Compound; Symmetry; System; Method; Remark; Result
Sr2CuO4; I4/mmm; at 8 GPa; PBEsol; -; lowest optical phonon at the zone centre (negative if imaginary) 135.0 cm⁻¹
orthorhombic TiIrPtAu intermetallic; Pmmm; -; HSE06; -; lowest optical phonon at the zone centre (negative if imaginary) 64.16 cm⁻¹
triclinic PtSe6Br2; P-1; -; rVV10; -; lowest optical phonon at the zone centre (negative if imaginary) 47.58 cm⁻¹
tetragonal CuGa2PSe2; I-4m2; -; PBEsol; -; "lowest optical phonon at the zone centre (negative if imaginary) 60.17 cm⁻¹; onset of strong absorption (10 per μm) 1.554 eV; reflectance at 589 nm 31.81 %; refractive index at 589 nm 3.398; extinction coefficient at 589 nm 0.767; refractive index at 193 nm 1.905"
cubic MgSn3 intermetallic; Pm-3m; -; PBEsol; -; lowest optical phonon at the zone centre (negative if imaginary) 42.50 cm⁻¹
cubic Sr2TiGeO6; Fm-3m; -; PBEsol; -; "lowest optical phonon at the zone centre (negative if imaginary) 35.73 cm⁻¹; mean electronic relative permittivity 5.184; mean lattice thermal conductivity at 300 K 8.324 W/(m K); mean lattice thermal conductivity at 300 K with a single isotope of each element 8.379 W/(m K); long-wavelength refractive index (mean over directions) 2.277; birefringence (extraordinary less ordinary index) 0.000"
orthorhombic K2TeS2; Cmc21; on the lattice of Rb2TeS2; PBEsol; -; lowest optical phonon at the zone centre (negative if imaginary) 49.33 cm⁻¹
monoclinic BaSrAu4Ag2Zn4; C2/m; at 6 GPa; r2SCAN; -; lowest optical phonon at the zone centre (negative if imaginary) 36.21 cm⁻¹
rhombohedral cobalt gallium fluoride (CoGaF6); R-3; -; r2SCAN; -; lowest optical phonon at the zone centre (negative if imaginary) -839.2 cm⁻¹
rhombohedral LaAuMn2 intermetallic; R3m; -; HSE06; not the ground state; lowest optical phonon at the zone centre (negative if imaginary) 86.47 cm⁻¹
hexagonal YPd2In intermetallic; P63/mmc; at 9 GPa; PBEsol; -; lowest optical phonon at the zone centre (negative if imaginary) 66.14 cm⁻¹
rhombohedral Ti3Al2 intermetallic; R-3m; -; PET-OMat-S (machine-learned potential); -; lowest optical phonon at the zone centre (negative if imaginary) 167.7 cm⁻¹
trigonal TiHf2S4Se2; P-3m1; -; r²SCAN+rVV10; -; lowest optical phonon at the zone centre (negative if imaginary) 19.59 cm⁻¹
trigonal Rb2TeO3; P321; -; HSE06; -; lowest optical phonon at the zone centre (negative if imaginary) 54.04 cm⁻¹
cubic LaCuSn intermetallic; F-43m; -; LDA; -; lowest optical phonon at the zone centre (negative if imaginary) 139.6 cm⁻¹
orthorhombic Cu2Co2In3Sn intermetallic; Pmm2; -; MACE-MPA-0 (machine-learned potential); -; lowest optical phonon at the zone centre (negative if imaginary) 48.90 cm⁻¹
2H-ScCuO2; P63/mmc; -1% uniaxial strain along [0001]; PBEsol; -; "lowest optical phonon at the zone centre (negative if imaginary) 44.86 cm⁻¹; mean electronic relative permittivity 6.097; long-wavelength refractive index (mean over directions) 2.469; birefringence (extraordinary less ordinary index) -0.172"
MgCd2ZnSO3; Pm; +0.8% uniaxial strain along [010]; HSE06; -; lowest optical phonon at the zone centre (negative if imaginary) 67.21 cm⁻¹
trigonal sodium barium oxide (Na2BaO2); P-3m1; -; vdW-DF-cx; -; lowest optical phonon at the zone centre (negative if imaginary) 108.2 cm⁻¹
HfTiCu4In2; P4/mmm; -; HSE06; -; lowest optical phonon at the zone centre (negative if imaginary) 64.97 cm⁻¹
2H-MoTe2; -; +4.5% shear strain between [1-100] and [0001]; rVV10; -; lowest optical phonon at the zone centre (negative if imaginary) 19.20 cm⁻¹
tetragonal CaFe2Al3 intermetallic; P4/mmm; +3.38% shear strain between [110] and [001]; MACE-MPA-0 (machine-learned potential); -; lowest optical phonon at the zone centre (negative if imaginary) 121.8 cm⁻¹
ZrWNbC3; P3m1; -; MACE-MPA-0 (machine-learned potential); -; lowest optical phonon at the zone centre (negative if imaginary) 62.30 cm⁻¹
rhombohedral Ca2AsPS6; R3; -; r²SCAN+D3(BJ); -; lowest optical phonon at the zone centre (negative if imaginary) 40.39 cm⁻¹
ZrPt7; Fm-3m; -; HSE06; -; lowest optical phonon at the zone centre (negative if imaginary) 74.37 cm⁻¹
tetragonal Al3P2As; I-4m2; -; MACE-MPA-0 (machine-learned potential); -; lowest optical phonon at the zone centre (negative if imaginary) 116.1 cm⁻¹
Sn4GeSi3; R3m; -; r2SCAN; -; lowest optical phonon at the zone centre (negative if imaginary) 30.62 cm⁻¹
tetragonal vanadium molybdenum carbide (V4MoC4); I4/m; -; PBEsol; -; lowest optical phonon at the zone centre (negative if imaginary) 145.6 cm⁻¹
orthorhombic Hf2Pd2LiAg intermetallic; Amm2; -; HSE06; -; lowest optical phonon at the zone centre (negative if imaginary) 33.78 cm⁻¹
rhombohedral bismuth telluride (Bi2Te3); R-3c; -; r2SCAN; -; lowest optical phonon at the zone centre (negative if imaginary) 14.16 cm⁻¹
rhombohedral sodium scandium bismuth oxide (NaSc2BiO6); R3; -; optPBE-vdW; -; lowest optical phonon at the zone centre (negative if imaginary) 142.8 cm⁻¹
L12 FePd3; -; +4.5% biaxial strain in the (110) plane, other dimensions held; HSE06; -; lowest optical phonon at the zone centre (negative if imaginary) 74.98 cm⁻¹